Calculations on Ti2V2W3 intermetallic in R-3m with DFT-r2SCAN yield a states at the Fermi level of 0.87 per eV per atom.
With DFT-r2SCAN, we obtain for BaRhPtSn2 intermetallic in P4/nmm a states at the Fermi level of 0.62 per eV per atom.
With DFT-r2SCAN, we obtain for Ba3Mg2Ga2 intermetallic in Pbcm a states at the Fermi level of 0.37 per eV per atom.
With r2SCAN+U, we obtain for AgNiO4 in P-1 a states at the Fermi level of 0.28 per eV per atom.
Calculations on Ti5VMn6 intermetallic in Immm with DFT-r2SCAN yield a states at the Fermi level of 0.83 per eV per atom.
Calculations on YCo2Ga intermetallic in Pmma with DFT-r2SCAN yield a states at the Fermi level of 0.62 per eV per atom.
Calculations on the strontium palladium gold antimonide Sr2PdAu3Sb4 in P-4m2 with r2SCAN+rVV10 yield a states at the Fermi level of 0.31 per eV per atom.
With DFT-r2SCAN, we obtain for Y3CoPd intermetallic in P21/m a states at the Fermi level of 0.71 per eV per atom.
With DFT-r2SCAN, we obtain for TaCr4Al intermetallic in F-43m a states at the Fermi level of 0.41 per eV per atom.
Calculations on the lanthanum platinum gallium silicide La2Pt4GaSi3 in P-4m2 with DFT-r2SCAN yield a states at the Fermi level of 0.48 per eV per atom.
With DFT-r2SCAN, we obtain for AcPd4Cd intermetallic in F-43m a states at the Fermi level of 0.47 per eV per atom.
Calculations on W2CoNi6 intermetallic in C2/m with DFT-r2SCAN yield a states at the Fermi level of 0.76 per eV per atom.
Calculations on the cesium silver molybdenum chloride CsAg2MoCl8 in P-1 with r2SCAN+U+rVV10 yield a states at the Fermi level of 0.22 per eV per atom.
Calculations on VMnFe2 intermetallic in F-43m with DFT-r2SCAN yield a states at the Fermi level of 0.64 per eV per atom.
Calculations on In5Ga2Sn2 intermetallic in C2/m with DFT-r2SCAN yield a states at the Fermi level of 0.34 per eV per atom.
Calculations on the scandium cobalt silicide ScCo4Si2 in P42/mnm with DFT-r2SCAN yield a states at the Fermi level of 0.66 per eV per atom.
With DFT-r2SCAN, we obtain for YPd15Sn4 intermetallic in P4/mmm a states at the Fermi level of 0.13 per eV per atom.
Calculations on Ba2Al2Sn5 intermetallic in P4/mmm with DFT-r2SCAN yield a states at the Fermi level of 0.45 per eV per atom.
Calculations on CaHfTaIr2 intermetallic in I-4m2 with DFT-r2SCAN yield a states at the Fermi level of 0.56 per eV per atom.
With DFT-r2SCAN, we obtain for the potassium protactinium tungsten oxide K2PaWO6 in Fm-3m a states at the Fermi level of 0.43 per eV per atom.
With DFT-r2SCAN, we obtain for Ag6GeO8Se in I41/amd a states at the Fermi level of 0.030 per eV per atom.
Calculations on Ba2Au7Ge in P-4m2 with DFT-r2SCAN yield a states at the Fermi level of 0.26 per eV per atom.
Calculations on GdAu2In intermetallic in Fm-3m with DFT-r2SCAN yield a states at the Fermi level of 0.41 per eV per atom.
Calculations on the vanadium telluride VTe2 in R-3m with r2SCAN+rVV10 yield a states at the Fermi level of 0.15 per eV per atom.